Computed values

## ordered Al$_{0.5}$In$_{0.5}$P (P$\bar{4}$m2)
RPBE results
remark: doubtful: it includes the strain energy of another functional's geometry
InP–AlP mixing energy (F$\bar{4}$3m endmembers as reference): 17.56 meV/atom

## ordered Al$_{0.25}$In$_{0.75}$P (P$\bar{4}$3m)
PBE+D3 results
remark: doubtful: it includes the strain energy of another functional's geometry
InP–AlP mixing energy (F$\bar{4}$3m endmembers as reference): -27.82 meV/atom